DFT results

compound & symmetry & system & theory & remark & result \\
\hline
intermetallic Pd5Al3 & Pbam & evaluated at temperature T = 600 K & r²SCAN & metallic, and in good metals electrons carry most of the heat; by r2SCAN, their part is 33 W/(m K) at 300 K; the lattice part leaves out scattering by electrons, so may be too high & phononic part of the thermal conductivity 1.5 W/(m·K); lattice contribution to thermal conductivity in the isotopically pure limit 1.5 W/(m·K); κL at 100 nm grain size 1.4 W/(m·K); lattice thermal diffusivity 0.54 mm²/s; CV per unit volume 2.85 MJ/(m³ K); specific-heat-weighted anharmonic phonon linewidth in percent of frequency 5.5 \\
Ba2Mn2Sb2O & P63/mmc & at 600 K & r²SCAN+rVV10 & - & phononic part of the thermal conductivity 2.0 W/(m·K); lattice contribution to thermal conductivity in the isotopically pure limit 2.1 W/(m·K); κL at 100 nm grain size 1.6 W/(m·K); lattice thermal diffusivity 1.4 mm²/s; CV per unit volume 1.50 MJ/(m³ K); specific-heat-weighted anharmonic phonon linewidth in percent of frequency 2.8 \\
Ca2P2Se6 & R-3 & evaluated at temperature T = 300 K & r²SCAN+rVV10 & - & phononic part of the thermal conductivity 2.3 W/(m·K); lattice contribution to thermal conductivity in the isotopically pure limit 2.3 W/(m·K); κL at 100 nm grain size 1.7 W/(m·K); lattice thermal diffusivity 1.6 mm²/s; CV per unit volume 1.41 MJ/(m³ K); specific-heat-weighted anharmonic phonon linewidth in percent of frequency 1.5 \\
barium manganese niobium oxide (Ba2MnNbO6) & I4/mmm & evaluated at temperature T = 300 K & r²SCAN+U & - & lattice thermal conductivity κL in the a direction 7.4 W/(m·K); LTC along the b-axis 7.4 W/(m·K); κL along c 5.0 W/(m·K) \\